DFT results

Nb₂AlC MAX phase [P6₃/mmc]
functional: DFT (r2SCAN)
volume of the unit cell (Z = 2): 116.4 Å³
volume per atom: 14.55 Å³

LuGaNb₂O₈ (lutetium gallium niobium oxide) [Cm]
functional: DFT-PBEsol
cell volume V: 325.8 Å³
number of atoms in the cell: 24

Pb₂Si₃C₃Sn₂ [R3m]
functional: SevenNet-0 (machine-learned potential)
volume of the conventional unit cell (hexagonal axes, 30 atoms): 564.6 Å³

Hf₂ZrPbO₈ (hafnium zirconium lead oxide) [P-42m]
functional: DFT (r2SCAN)
unit cell volume (12 atoms): 136.2 Å³
volume per atom: 11.35 Å³

1T-ZrSe2 [P-3m1]
functional: vdW-DF-cx
cell volume (Z = 1): 73.74 Å³
volume per atom: 24.58 Å³

GeTa₂Se₄ [C2/m]
functional: DFT-PBEsol
unit cell volume: 292.0 Å³
number of formula units Z: 2

Nb-Co compound NbCo [Pnma]
functional: DFT-PBEsol
unit-cell volume (Z = 8): 218.3 Å³

anatase TiO₂
functional: WC
volume of the unit cell: 136.1 Å³
number of atoms in the cell: 12

SrCuTeF [P4/nmm]
functional: AM05
unit-cell volume: 162.5 Å³
number of atoms in the cell: 8

PbAs2O6 [P-31m]
functional: DFT-PBEsol
unit cell volume (Z = 1): 115.1 Å³
volume per atom: 12.78 Å³

SiSb [P-6m2]
functional: DFT-PBEsol
volume of the unit cell: 42.61 Å³
number of formula units Z: 1
volume per atom: 21.30 Å³

SrPbZr2O6 [Pmm2]
functional: DFT-PBEsol
unit cell volume (10 atoms): 143.2 Å³

Y₃HfO (yttrium hafnium oxide) [Pm-3m]
functional: AM05
volume of the conventional unit cell: 107.9 Å³
number of atoms in the cell: 5

HfTi₃Nb₂N₆ (hafnium titanium niobium nitride) [P4/mmm]
functional: DFT (r2SCAN)
unit cell volume: 124.1 Å³
number of formula units Z: 1
volume per atom: 10.34 Å³

half-Heusler ZrCoBi
functional: DFT (LDA)
unit cell volume: 227.3 Å³
number of atoms in the cell: 12

Y₂Fe₃Co₅B₂ (yttrium iron cobalt boride) [P6/mmm]
functional: DFT-PBE
volume of the unit cell: 301.9 Å³
number of atoms in the cell: 24

Ta-Zn compound TaZn₃ [P6₃/mmc]
functional: PET-MAD-S 1.6 (machine-learned potential)
unit-cell volume (16 atoms): 235.4 Å³
volume per atom: 14.71 Å³

Hf2RuGe2 [P4/mbm]
functional: DFT-PBEsol
conventional cell volume: 167.3 Å³
number of formula units Z: 2

Li₅CuN₂ (lithium copper nitride) [Immm]
functional: DFT (r2SCAN)
volume of the unit cell (Z = 2): 171.2 Å³

Li-Mg compound Li₇Mg₆ [R-3m]
functional: DFT (r2SCAN)
unit cell volume (hexagonal axes, Z = 3): 789.8 Å³
volume per atom: 20.25 Å³

Cd₃Zn₂SeTe₄ [R3m]
functional: PET-OMat-S (machine-learned potential)
unit cell volume (hexagonal axes): 968.7 Å³
number of formula units Z: 3

W3MoS8 [Imm2]
functional: PBE+D3(BJ)
unit cell volume: 417.1 Å³
number of atoms in the cell: 24

Co-Pt-Pd compound Co₃Pt₂Pd₃ [P4mm]
functional: EAM (force field)
unit cell volume: 106.7 Å³
number of formula units Z: 1

Eu₃FeO (europium iron oxide) [Pm-3m]
functional: SevenNet-0 (machine-learned potential)
conventional cell volume: 128.8 Å³
number of atoms in the cell: 5